Compound & Space group & Theory & Magnetic moment [μB/atom] \\
\hline
ordered NiSe$_{0.5}$S$_{0.5}$ & P$\bar{6}$m2 & DFT-r2SCAN & 0.00 \\
Ru2ZnSi & Fm-3m & DFT-r2SCAN & 0.00 \\